MgSiAsP (#24), n-type carriers | HSE06 + SOC | thermopower at 900 K for a doping level of 1e+18 cm⁻³ -538 uV/K | thermopower at 900 K for a doping level of 1e+19 cm⁻³ -344 uV/K | thermopower at 900 K for a doping level of 1e+20 cm⁻³ -181 uV/K
CsLiNbF₆ (cesium lithium niobium fluoride) (#149) | r²SCAN | μ_0M_s 0.071 T
SrHfSi₃O₉ (#188) | r²SCAN | maximum longitudinal piezoelectric stress coefficient 0.09 C m⁻² | maximum longitudinal piezoelectric strain constant 0.8 pC/N | maximum shear piezoelectric charge constant 1.6 pC/N | absolute value of the hydrostatic piezoelectric charge coefficient 0.0 pC/N | longitudinal g_max 10.7 mV m/N | max. coupling kt² 0.1 %
CsSnH₂Br (#8) | r²SCAN (remark: without LO-TO splitting) | highest Γ-point phonon frequency 1591 cm^-1
C14 MgZn₂, (0001) surface, top layer Mg, then Zn | r²SCAN | work function Φ 3.98 eV
Zr₃S₃Se₂Te (#8) | rev-vdW-DF2 | cell volume per atom 25.0 Å³ per atom
La₂MnRh₃Sb₄ (lanthanum manganese rhodium antimonide) (#115) | r²SCAN | net magnetic moment μ 0.40 μB/atom
NpMoO₄ (neptunium molybdenum oxide) (#65) | r2SCAN+U | mean Bader basin volume V_Bader of Np 15.2 Å3 | mean Bader basin volume V_Bader of Mo 12.7 Å3 | mean Bader basin volume V_Bader of O 13.0 Å3
Zn₄(P₂S₆)₃ (#12) | r2SCAN+rVV10 shifted to the HSE06 gap | refractive index at 37° from [001] at a wavelength of 589 nm 2.27 | n(589 nm) at 32° from the a axis 2.42 | nb(589 nm) 2.47
Rb₂AcScS₄ (rubidium actinium scandium sulfide) (#10) | r2SCAN+rVV10 | energy separation between the two highest valence bands 0.06 eV
Y2Hf2N3 (R-3m) | r²SCAN | heat of formation -1.68 eV atom⁻¹
MnP₂O₆ (#15), T = 300 K | r2SCAN+U | v_median of heat-carrying phonons 1.7 km/s
AlSiTe (R-3m) | HSE06 | high-frequency dielectric constant 8.00 | refractive index (RI) 2.83 | birefringence Δn 0.385 | R (below Eg) 0.228 | electronic polarizability αe 13.6 Å³ per formula unit
Ca₂InSi (calcium indium silicide) (#38) | r²SCAN | reflectance dip wavelength 520 nm | reflectance at the dip 42 %
ZrRhGa intermetallic (#189) | r²SCAN | mass density 8.63 g/cm^3 | energy above the convex hull of competing phases -27 meV/atom | cohesive energy Ec 5.56 eV atom⁻¹ | DOS at the Fermi level 0.51 per eV per atom
Mn₀.₃₅Co₀.₃₁B₀.₂P₀.₁₄ metallic glass | r²SCAN (remark: a learned potential made the glass; this method failed its lab check) | phonon contribution to the thermal conductivity at 300 K 0.75 W/mK
Sc₅TiN₆ (scandium titanium nitride) (#12) | r²SCAN (remark: metallic, and in good metals electrons carry most of the heat) | Pugh's ductility index (B/G) 1.27 | longitudinal sound velocity 10.2 km/s | speed of sound (transverse waves) 6.29 km/s | mean acoustic wave velocity 6.94 km/s | T_Debye 929 K | minimum lattice contribution to the thermal conductivity 2.6 W/mK
Ba₃Sc₂PuO₉ (barium scandium plutonium oxide) (#164) | r2SCAN+U | net magnetic moment μ 0.13 μB/atom
LaEuPd₂ intermetallic (#38) | r²SCAN | unscreened plasma frequency 3.71 eV | vF,rms 4.23 ×10⁵ m/s | figure of merit ρ0λ 16.3 ×10⁻¹⁶ Ω m² | plasma frequency along the direction where it is lowest 3.29 eV | largest principal plasma frequency 4.08 eV | ρ × λ (best axis) 13.5 ×10⁻¹⁶ Ω m²
Cs₂Te₂ (cesium telluride) (#55), holes | HSE06 + SOC | thermopower at 900 K for a doping level of 1e+18 cm⁻³ 728 uV/K | thermopower at 900 K for a doping level of 1e+19 cm⁻³ 530 uV/K | thermopower at 900 K for a doping level of 1e+20 cm⁻³ 337 uV/K | thermopower at 900 K for a doping level of 1e+21 cm⁻³ 168 uV/K
RhPd5Zn6 (Cmmm) | r²SCAN | average interband dielectric loss factor ε″ over the 800–2500 nm band 22
In6AlAs6Sb (R3m), at 4 GPa | PBEsol | min. optical phonon freq. at Γ (imag. as negative) 19.75 cm^-1
Ta₂Mo₂O₁₁ (tantalum molybdenum oxide) (#166) | r2SCAN+rVV10 | density-of-states mass of conduction electrons 1.4 m₀ | CB effective density of states at 300 K 4.2e+19 per cm³ | energy separation between the two lowest conduction bands 0.00 eV | hole effective mass 3.4 m₀ | density of states effective mass of holes 8.4 m₀ | effective density of states for holes at T = 300 K 6.1e+20 per cm³
Lu₂V₂O₇ (lutetium vanadium oxide) (#1) | r2SCAN+U | cell volume per atom 13.9 Å³ per atom